Ge2STe [R-3m, #166]; PET-OMAD-S (machine-learned potential); unit cell volume (hexagonal axes): 267.6 Å³; number of formula units Z: 3; volume per atom: 22.30 Å³
Na2CdSiSeS3 [Cm, #8]; DFT (r2SCAN); unit cell volume: 346.1 Å³; number of formula units Z: 2
Ti4Bi2SbAs5 [Pm]; hybrid DFT (HSE06); cell volume: 227.2 Å³; number of formula units Z: 1
CoTi2O5 [Cmcm]; r2SCAN+rVV10; cell volume V: 360.6 Å³; number of atoms in the cell: 32; volume per atom: 11.27 Å³
Mg2HgZnO4 [Imm2, #44]; DFT (PBE); conventional cell volume: 378.4 Å³; number of formula units Z: 4
W(N3)6 [P-3]; HSE06+D3; unit cell volume: 574.2 Å³; number of atoms in the cell: 38; volume per atom: 15.11 Å³
AuAg [P-3m1]; EAM (force field); unit cell volume (4 atoms): 68.12 Å³
ScIn3Al2N6 [Cm, #8]; DFT (PBEsol); unit cell volume (24 atoms): 323.4 Å³
Ta4InSe4S4 [F-43m, #216]; DFT (r2SCAN); cell volume (52 atoms): 1149 Å³; volume per atom: 22.09 Å³
zinc blende SnGe; PET-OMat-S (machine-learned potential); volume of the unit cell: 239.9 Å³; number of formula units Z: 4; volume per atom: 29.99 Å³
chalcopyrite zinc germanium arsenide; DFT (r2SCAN); unit cell volume (16 atoms): 360.5 Å³
Zr3TiN4O2 [Amm2, #38]; DFT-LDA; unit cell volume (20 atoms): 325.3 Å³; volume per atom: 16.27 Å³
SbTe3 [P4/mmm, #123]; r2SCAN+rVV10; cell volume: 125.3 Å³; number of atoms in the cell: 4; volume per atom: 31.33 Å³
BaSr2V2O8 [R-3m]; DFT (PBE); volume of the unit cell (hexagonal axes, 39 atoms): 583.4 Å³
YFeIrSi2 [I-4m2, #119]; MACE-MPA-0 (machine-learned potential); unit cell volume: 159.1 Å³; number of formula units Z: 2
Ruddlesden-Popper Sr3Fe2O6; PET-OMat-S (machine-learned potential) (remark: not the ground state); volume of the unit cell (22 atoms): 315.9 Å³
CuAu-I-type Ga2AsSb; DFT (PBEsol); cell volume V: 102.2 Å³; number of atoms in the cell: 4
CsNa2BeCl5 [I4/mcm, #140]; r2SCAN+rVV10; volume of the conventional unit cell: 867.2 Å³; number of atoms in the cell: 36
Al2In2AsBi3 [Pmm2, #25]; N12; unit cell volume: 259.5 Å³; number of atoms in the cell: 8
InGaAlAs3 [P3m1]; r2SCAN+D3(BJ); cell volume V (12 atoms): 292.2 Å³
Ta2Pt2S6TeSe [Cm, #8]; DFT (PBEsol); unit cell volume: 471.7 Å³; number of formula units Z: 2
BeHg3S4 [P-43m, #215]; PET-OMAD-S (machine-learned potential); volume of the unit cell (8 atoms): 175.0 Å³
SnBr4 (stannic bromide) [I4/mmm, #139]; DFT-LDA; cell volume (Z = 2): 293.9 Å³
BaGa2Ge2 [I4/mmm, #139]; r2SCAN+rVV10; unit cell volume: 231.9 Å³; number of formula units Z: 2
Ta7Ir [Pm-3]; PET-MAD-S 1.6 (machine-learned potential); conventional cell volume: 139.7 Å³; number of formula units Z: 1; volume per atom: 17.46 Å³
Pb2SnSe2Te [P3m1, #156]; MACE-MPA-0 (machine-learned potential); conventional cell volume (Z = 1): 186.5 Å³
TaSiAs [P4/nmm, #129]; DFT (r2SCAN); unit cell volume: 96.65 Å³; number of atoms in the cell: 6
MgCN2 (magnesium cyanamide) [R-3m, #166]; PET-OMAD-S (machine-learned potential); conventional cell volume (hexagonal axes): 130.1 Å³; number of atoms in the cell: 12; volume per atom: 10.84 Å³
Li7Lu3Ir2 [P4/mmm, #123]; DFT (r2SCAN); unit cell volume (12 atoms): 251.4 Å³; volume per atom: 20.95 Å³
chalcopyrite BeCN2; hybrid DFT (HSE06); unit cell volume: 96.49 Å³; number of atoms in the cell: 16
FeTi2S4 [C2/m, #12]; DFT (PBEsol); unit cell volume: 205.3 Å³; number of atoms in the cell: 14
Fe2Ga3 [P-3m1, #164]; hybrid DFT (HSE06); cell volume: 77.05 Å³; number of formula units Z: 1; volume per atom: 15.41 Å³